DFT results

## TiFe₂Si₃ in Cmmm
DFT-PBEsol results
volume of the conventional unit cell (12 atoms): 164.7 Å³
volume per atom: 13.73 Å³

## RhTeBr in P21/m
rVV10 results
unit-cell volume: 150.7 Å³
number of formula units Z: 2

## NaGaSTe in P3̄m1
DFT (LDA) results
unit cell volume (8 atoms): 197.0 Å³
volume per atom: 24.63 Å³

## B₃ON₂F in Pnnm
r²SCAN+rVV10 results
unit-cell volume: 264.3 Å³
number of formula units Z: 4

## Cu₂MnAl Heusler alloy
DFT-PBE results
unit cell volume (16 atoms): 209.1 Å³

## MgZnYSi₂ in Pmmm
HSE12 results
volume of the conventional unit cell: 93.42 Å³
number of atoms in the cell: 5

## BaSrIn₂N₂ in Imma
DFT-PBEsol results
conventional cell volume: 520.6 Å³
number of formula units Z: 4

## Zr₃ScAu₄ in I4mm
DFT-PBEsol results
cell volume: 308.3 Å³
number of atoms in the cell: 16